Computed values

[HSE] AlB2PAs2 (Imm2): unit cell volume (Z = 2) = 188.1 Å³, volume per atom = 15.67 Å³